Simulation summary

With r2SCAN+U, we obtain for rhombohedral MnIn2PaO6 (R3) a magnitude of the Mn spin magnetic moment with spin-orbit coupling of 4.27 μB, a magnitude of the Pa spin magnetic moment with spin-orbit coupling of 0.56 μB and a net spin magnetisation including spin-orbit coupling of 5.71 μB per formula unit.